Calculated properties

Compound; Symmetry; Theory; Result
Pt4Ru5; I4/mmm, No. 139; vdW-DF3-opt1; "conventional cell volume 255.7 Å³; number of formula units Z 2; volume per atom 14.20 Å³"
AgSrI5Br; P1, No. 1; PET-OMAD-S (machine-learned potential); "conventional cell volume (Z = 1) 321.8 Å³; volume per atom 40.22 Å³"
Al2Ir; Fm-3m, No. 225; r2SCAN meta-GGA; "conventional cell volume 200.3 Å³; number of atoms in the cell 12"
Zn3CdTe4; P-43m, No. 215; HSE06+D3; "conventional cell volume 231.8 Å³; number of formula units Z 1; volume per atom 28.97 Å³"
Sn2ClF5; I4mm, No. 107; SevenNet-0 (machine-learned potential); conventional cell volume (16 atoms) 368.1 Å³
elpasolite InKCs2F6; -; DFT (PBE); "conventional cell volume 844.7 Å³; number of atoms in the cell 40"
Ga2In3P2Sb3; R3m, No. 160; DFT (PBEsol); conventional cell volume (hexagonal axes, 30 atoms) 855.1 Å³
Zn3Ni4Nb2; P-3m1, No. 164; r2SCAN meta-GGA; "conventional cell volume 117.2 Å³; number of formula units Z 1"
Zn4S3Se; P3m1; DFT (PBEsol); "conventional cell volume 160.1 Å³; number of formula units Z 1; volume per atom 20.01 Å³"
CsHg2AuBr8; P-1; r²SCAN+rVV10; "conventional cell volume 415.0 Å³; number of atoms in the cell 12"
Fe17SmEr; R3m, No. 160; DFT (PBE); "conventional cell volume (hexagonal axes) 768.9 Å³; number of formula units Z 3"
Ge5SiN8; F-43m; DFT-LDA; conventional cell volume (56 atoms) 541.3 Å³
RhSc3B7; Cmcm, No. 63; r2SCAN meta-GGA; "conventional cell volume 446.6 Å³; number of atoms in the cell 44"
Nb3Ta5Sc; Imm2, No. 44; HSE06 hybrid DFT; "conventional cell volume (Z = 2) 335.5 Å³; volume per atom 18.64 Å³"
delafossite CoPdO2; R-3m, No. 166; PET-OMat-S (machine-learned potential); "conventional cell volume (hexagonal axes) 126.1 Å³; number of atoms in the cell 12; volume per atom 10.51 Å³"
AlGa2InP4; I-4, No. 82; r2SCAN meta-GGA; "conventional cell volume 344.6 Å³; number of atoms in the cell 16"